Compound; Symmetry; Case; Method; Remark; Result
ordered In0.5Ga0.5BN2; #38; uniaxial strain ε = +2.4% along [010]; DD-RSH-CAM; -; theoretical band gap 3.46 eV
BAl3P3Sb; Pmm2; -; PET-MAD-S 1.6 (machine-learned potential); -; volume per atom 20.0 Å^3/atom
ordered Ge0.1875Si0.8125; #1; electron transport; HSE06 + spin-orbit coupling; -; "maximum PF/τ at 300 K 16 ×10¹⁰ W/(m K² s); maximum PF/τ at 600 K 37 ×10¹⁰ W/(m K² s); maximum PF/τ at 900 K 63 ×10¹⁰ W/(m K² s)"
BaZrF6; Cmme; holes; r2SCAN + spin-orbit coupling; -; "Seebeck coefficient α for a doping density of 1e+18/cm³ at 600 K 809 μV K⁻¹; Seebeck coefficient α for a doping density of 1e+19/cm³ at 600 K 611 μV K⁻¹; Seebeck coefficient α for a doping density of 1e+20/cm³ at 600 K 414 μV K⁻¹; Seebeck coefficient α for a doping density of 1e+21/cm³ at 600 K 222 μV K⁻¹"
Pt3Cu5; #119; -; HSE; doubtful: it includes the strain energy of another functional's geometry; E_f -0.18 eV/atom
Co2BiO6; #162; neutral Co_i, 27-atom simulation cell; r²SCAN; -; largest displacement of a host atom 0.377 Å
ordered Rb0.5K0.5FeCl4; #12; -; r2SCAN+U+rVV10; -; E_f -1.47 eV/atom
monolayer WSSe (Se side down) on NbN(100); -; -; r2SCAN+rVV10; -; "work of separation without relaxation 0.748 J m⁻²; monolayer–substrate separation 2.963 Å; work function Φ of the contact 3.172 eV; vacuum level shift on adding the 2D layer 1.189 eV"
α-GaGeTe; -; -; r2SCAN+D4; -; "sliding energy barrier 1.52 meV/Å^2; interlayer slip barrier (harder-to-shear interface if there are two) 1.52 meV/Å^2"
Mg4NiBi; #15; -; r²SCAN; -; "real dielectric function ε1(633 nm) -0.70; dielectric loss factor ε″ at 633 nm wavelength 24"
NbRhGe (001); #62; top layer Rh, then Ge; r²SCAN; -; electron work function 4.36 eV
BaTiS3; Cc; -; r²SCAN; -; "B/G 2.12; longitudinal speed of sound 4.08 km s⁻¹; transverse speed of sound 2.20 km s⁻¹; vm 2.45 km s⁻¹; Debye temperature 254 K; minimum lattice thermal conductivity 0.57 W/mK"
Ag2HgAuCl6; P1; -; HSE; -; "maximum magnitude of the atomic-sphere moment μ(Au) 0.45 μB; maximum magnitude of the atomic-sphere moment μ(Cl) 0.11 μB"
RbAuPo; #51; -; r2SCAN+rVV10; -; "effective mass of electrons along the crystallographic a axis 0.16 m₀; electron effective mass along c 0.56 m₀; effective electron mass in the b direction 0.78 m₀"
Mn5Co6As; Immm; -; r²SCAN; -; "Mn 3d partial density of states at the Fermi level per eV per Mn atom 0.59; Co 3d partial density of states at the Fermi level per eV per Co atom 0.55; As 4s partial density of states at the Fermi level per eV per As atom 0.040; As 4p partial density of states at the Fermi level per eV per As atom 0.12"
Li6TlSn3; P21/m; -; r2SCAN, from the Fermi surface; -; average Drude plasma frequency 3.36 eV
LaMnAsO6; #149; -; r²SCAN; -; E_f -2.38 eV/atom
MnSc3Se6; R-3; -; HSE; -; theoretical Eg^dir 0.53 eV
In7Cr9S24; #8; -; r²SCAN; -; "electron effective mass at 16° from the normal to the ab plane 0.38 m₀; me* (16° from [100]) 0.67 m₀; effective electron mass in the b direction 5.4 m₀"
RbLiS; P4/nmm; -; r²SCAN; -; bulk modulus B 27 GPa
BaV2O2F8; #2; -; r2SCAN+rVV10; -; bulk modulus B 37 GPa
CaSb3; #2; -; r2SCAN+rVV10; -; DOS at EF with SOC 0.05 per eV per atom
Hf6ZrTi; Amm2; -; r²SCAN; -; bulk resistivity times mean free path along the axis where the product is largest 16.3 ×10⁻¹⁶ Ω m²
NpHS; #187; -; r²SCAN; -; "principal EFG component Vzz at the H site -0.55 ×10²¹ V/m²; asymmetry parameter of the electric field gradient at H 0.14; magnitude of CQ(H) 0.038 MHz; highest ν_NQR(H) 0.030 MHz; principal EFG component Vzz at the S site 1.50 ×10²¹ V/m²; asymmetry parameter of the electric field gradient at S 0.17"